First-principles data

With r2SCAN, we obtain for RbUF4 in P-6, hexagonal a volume of the unit cell of 293.9 Å³ and a number of formula units Z of 3.